DFT results

Formula & Symmetry & Method & CIELAB lightness & CIE 1976 a* coordinate & CIELAB yellow-blue coordinate b* & CIELAB chroma \\
\hline
Rb$_7$Au$_5$H$_2$ & Immm & r²SCAN & 29 & 3 & -24 & 25 \\
Zr$_3$TiO & Pm$\bar{3}$m & r²SCAN & 82 & -1 & 2 & 2 \\
Ca$_3$Ag$_2$AuIn$_3$ & P$\bar{6}$2m & r²SCAN & 84 & -1 & 8 & 8 \\
W$_7$Cr & R$\bar{3}$m & r²SCAN & 80 & 0.00 & 2 & 2 \\
Ca3GaAlSi2 & Imm2 & r²SCAN & 72 & -1 & -1 & 2 \\
Cs$_3$Hg$_2$SnBr$_9$ & P$\bar{3}$m1 & r2SCAN+rVV10 & 36 & -2 & -14 & 14 \\
CaMg$_3$Zn$_3$ & P6$_3$/m & r²SCAN & 91 & 0.00 & 1 & 1 \\
PaTcIn & C2/m & r²SCAN & 77 & 1 & 2 & 2 \\
La$_4$Ni$_3$Ir & Pmm2 & r²SCAN & 80 & -1 & 2 & 3 \\
MgPdAgIn & F$\bar{4}$3m & r²SCAN & 72 & 45 & 2 & 45 \\
Y$_3$AuSe$_2$ & Immm & r2SCAN+rVV10 & 69 & -6 & 13 & 14 \\
Nb5WMn4 & P4/mmm & r²SCAN & 83 & 0.00 & 1 & 1 \\
LaIn$_4$SnS$_8$ & R3m & r2SCAN+rVV10 & 56 & 3 & -1 & 3 \\
YZn$_4$Ga$_2$ & Cmmm & r²SCAN & 83 & -1 & 2 & 2 \\
CaCuSn$_2$ & P2$_1$/m & r²SCAN & 77 & 1 & 2 & 2 \\
Ti$_3$WMo$_2$B$_4$ & Amm2 & r²SCAN & 79 & -1 & 3 & 3 \\
Sr2Ni3CuGe4 & P-4m2 & r²SCAN & 78 & 3 & 16 & 16 \\
Sc3Au4Ge2Si2 & Immm & r²SCAN & 77 & -1 & 1 & 2 \\
Ta$_2$GeC & P6$_3$/mmc & r²SCAN & 77 & 2 & 2 & 2 \\
ordered Hf$_{0.5}$Ti$_{0.5}$Ni & P2$_1$/m & r²SCAN & 78 & 0.00 & 2 & 2 \\
Sr$_2$LaPd$_4$Sn$_3$ & P$\bar{4}$m2 & r²SCAN & 75 & -2 & 6 & 7 \\
CuAgZn$_2$ & I$\bar{4}$m2 & r²SCAN & 87 & -1 & 8 & 8 \\
La$_2$CuAu & P2$_1$/m & r²SCAN & 81 & 1 & 17 & 17 \\
LaMg5P4 & P-3m1 & r²SCAN & 58 & -1 & -6 & 6 \\